Simulation summary

Calculations on Ba6CuAg3 in P21/m with r2SCAN yield an energy above hull of 56 meV/atom, a cohesive energy of 2.58 eV/atom, a states at Fermi level of 0.67 per eV per atom, an unenhanced Sommerfeld coefficient of 15.8 mJ/(mol K²) and a density of 4.72 g/cm³.
With a learned potential, harmonic, on a structure that the potential relaxed and DFT didn't, we obtain for SrPdIn4 in Cmcm a ratio of the lowest phonon gap's upper edge to its lower (1 if there is no gap) by a learned potential of 1, a zero-point energy by a learned potential of 19.4 meV per atom and a vibrational entropy at 298 K by a learned potential of 267.6 J/(mol K).
With r2SCAN, we obtain for HfV2B4 in Immm an energy above hull of 93 meV/atom, a cohesive energy of 6.67 eV/atom, a states at Fermi level of 0.19 per eV per atom, an unenhanced Sommerfeld coefficient of 3.08 mJ/(mol K²), a density of 8.13 g/cm³ and a formation energy with spin-orbit coupling of -0.891 eV/atom.
With r2SCAN, we obtain for LaY2Ir7Cu2 in R-3m an energy above hull of 0.0 meV/atom, a cohesive energy of 6.48 eV/atom, a states at Fermi level of 0.60 per eV per atom, an unenhanced Sommerfeld coefficient of 17.0 mJ/(mol K²), a density of 14.34 g/cm³ and a formation energy with spin-orbit coupling of -0.667 eV/atom.
Calculations on amorphous Y13.1Ta12.1Ti8.4O66.5 with r²SCAN+rVV10 (remark: a learned potential made the glass) yield a vibrational entropy at 300 K of 2.38 k_B per atom and a zero-point energy of 69.2 meV/atom.
Calculations on Ru3Ti2Al in P-3m1 with r2SCAN yield a mean linear thermal expansion coefficient at 300 K of 6.662 10⁻⁶/K, a mean Grüneisen parameter at 300 K of 1.703, a heat capacity at constant pressure at 300 K of 138.00 J/(mol K) and an entropy at 298.15 K of 153.54 J/(mol K).
With PBEsol+DMFT, we obtain for ordered Ti0.75Zr0.25C in P-6m2 (cell parameters taken from Hf3ZrC4) an electronic heat capacity coefficient γ of 0.970 mJ/(mol K²).
With r2SCAN, we obtain for CoCu3In6 in P3m1 an energy above hull of 71 meV/atom, a cohesive energy of 3.08 eV/atom, a states at Fermi level of 0.28 per eV per atom, an unenhanced Sommerfeld coefficient of 6.5 mJ/(mol K²) and a density of 8.40 g/cm³.
With PBEsol, we obtain for ScAlN2 in C2/m a lowest optical phonon at the zone centre (negative if imaginary) of 209.9 cm⁻¹, a mean linear thermal expansion coefficient at 300 K of 5.989 10⁻⁶/K, a mean Grüneisen parameter at 300 K of 1.308, a heat capacity at constant pressure at 300 K of 70.24 J/(mol K) and an entropy at 298.15 K of 53.64 J/(mol K).
With PBEsol+DMFT, we obtain for CoAlGe in P4/nmm an electronic heat capacity coefficient γ of 4.773 mJ/(mol K²).
With PBEsol+DMFT, we obtain for Zr2NbCo6Sn3 in Immm an electronic heat capacity coefficient γ of 83.29 mJ/(mol K²).
Calculations on Ti8Nb in C2/m (double counting: fixed, bands: pbesol, kelvin: 600) with PBEsol+DMFT at 600 K with a fixed double counting yield a magnetic ions' share of the states at the poorer edge of the gap by DMFT, taken as 0 if there is no gap or a wide band sets it of 0.00 % and an electronic heat capacity coefficient by DMFT of 32.58 mJ/(mol K²).
With PBEsol+DMFT, we obtain for CoTeI in Pmmn an electronic heat capacity coefficient γ of 3.660 mJ/(mol K²).
With PBEsol+DMFT, we obtain for NbCo2 in Fd-3m an electronic heat capacity coefficient γ of 13.794 mJ/(mol K²). Measurements on it find a Sommerfeld coefficient of 18.9 mJ/(mol K²) (MgCu2 type).
Calculations on Zr3Nb2C4 in C2/m with PBEsol+DMFT yield an electronic heat capacity coefficient γ of 6.642 mJ/(mol K²).
With r2SCAN, we obtain for MoFe2Ge3 in Pmc21 an energy above hull of 116 meV/atom, a cohesive energy of 4.42 eV/atom, a states at Fermi level of 0.37 per eV per atom, an unenhanced Sommerfeld coefficient of 5.16 mJ/(mol K²) and a density of 8.08 g/cm³.
Calculations on Ca2Rh3Mg in R-3m with PBEsol+DMFT yield an electronic heat capacity coefficient γ of 8.400 mJ/(mol K²).
With PBEsol+DMFT, we obtain for LiRh2Si in Immm an electronic heat capacity coefficient γ of 2.420 mJ/(mol K²).
Calculations on Er3Co2Ge4 in C2/m with r2SCAN yield an energy above hull of 5 meV/atom, a states at Fermi level of 0.46 per eV per atom, an unenhanced Sommerfeld coefficient of 9.81 mJ/(mol K²), a density of 9.23 g/cm³ and a net moment without 4f moments of 0.00 μB per formula unit.
Calculations on BaCuSn in C2/m with r2SCAN yield an energy above hull of 94 meV/atom, a cohesive energy of 3.53 eV/atom, a states at Fermi level of 0.64 per eV per atom, an unenhanced Sommerfeld coefficient of 4.56 mJ/(mol K²), a density of 5.91 g/cm³ and a formation energy with spin-orbit coupling of -0.471 eV/atom.
Calculations on In-substituted Cu3Sn (2 of 10 Sn sites) with r2SCAN yield a volume change on forming from the elements of -9.23 %, a heat of formation of -0.00516 eV/atom and an energy above competing phases of 0.022 eV/atom.
With r2SCAN, we obtain for ScTi2Al4 in I4/mmm an energy above hull of 30 meV/atom, a cohesive energy of 4.42 eV/atom, a states at Fermi level of 0.59 per eV per atom, an unenhanced Sommerfeld coefficient of 9.73 mJ/(mol K²) and a density of 3.37 g/cm³.
With r2SCAN, we obtain for CaNi2Al8 in Pbam an energy above hull of 0.0 meV/atom, a cohesive energy of 4.05 eV/atom, a states at Fermi level of 0.31 per eV per atom, an unenhanced Sommerfeld coefficient of 7.9 mJ/(mol K²) and a density of 3.50 g/cm³.
Calculations on VRhGe in F-43m with r2SCAN yield a lowest optical phonon at the zone centre (negative if imaginary) of 220.4 cm⁻¹, a mean linear thermal expansion coefficient at 300 K of 6.549 10⁻⁶/K, a mean Grüneisen parameter at 300 K of 1.541, a heat capacity at constant pressure at 300 K of 69.06 J/(mol K) and an entropy at 298.15 K of 82.77 J/(mol K).
With r²SCAN+rVV10, harmonic, we obtain for SrPtAs in P63/mmc a highest phonon by r2SCAN with dispersion forces of 227 cm⁻¹, a vibrational entropy at 298 K by r2SCAN with dispersion forces of 129.0 J/(mol K), a frequency of the most imaginary phonon by r2SCAN with dispersion forces (negative, or 0 if there is none) of 0 cm⁻¹, a root-mean-square displacement of Pt along one axis at 0 K by r2SCAN with dispersion forces of 0.03573 Å, a mean force constant of Pt by r2SCAN of 106 N/m and a root-mean-square displacement of Pt along one axis at 298 K by r2SCAN of 0.098 Å.
With r2SCAN, we obtain for LaPd2Ge in Pnma an energy above hull of 3 meV/atom, a cohesive energy of 4.92 eV/atom, a states at Fermi level of 0.40 per eV per atom, an unenhanced Sommerfeld coefficient of 3.80 mJ/(mol K²) and a density of 8.86 g/cm³.
With PBEsol+DMFT, we obtain for W2Ru7Co in P3m1 an electronic heat capacity coefficient γ of 27.95 mJ/(mol K²).
Calculations on amorphous germanium-tellurium-selenium (48 at.% Ge, 20 at.% Te and 32 at.% Se) with r²SCAN+rVV10 (remark: a learned potential made the glass) yield a vibrational entropy at 300 K of 5.08 k_B per atom and a zero-point energy of 24.3 meV/atom.
With r2SCAN, we obtain for BaSnSi2O6 in Cmcm an isochoric heat capacity (50 K) of 38 J/(mol K), an isochoric heat capacity (100 K) of 83 J/(mol K), an isochoric heat capacity (200 K) of 141 J/(mol K), an isochoric heat capacity (298 K) of 175 J/(mol K), an isochoric heat capacity (600 K) of 221 J/(mol K) and an isochoric heat capacity (1000 K) of 238 J/(mol K).
Calculations on Ca4MnO5 in I4/m with a learned potential, harmonic, at constant volume, without any electrons' part, on a structure that the potential relaxed and DFT didn't yield a harmonic heat capacity at 298 K by a learned potential of 208 J/(mol K).
With r²SCAN+U, we obtain for V6O11 in Cmcm an energy above hull of 54 meV/atom, a states at Fermi level of 0.03 per eV per atom, an unenhanced Sommerfeld coefficient of 1.2 mJ/(mol K²) and a density of 4.29 g/cm³.
With r2SCAN, we obtain for Zr2Pd2Ag2InAl in P-4m2 an energy above hull of 58 meV/atom, a cohesive energy of 4.41 eV/atom, a states at Fermi level of 0.37 per eV per atom, an unenhanced Sommerfeld coefficient of 6.96 mJ/(mol K²) and a density of 8.76 g/cm³.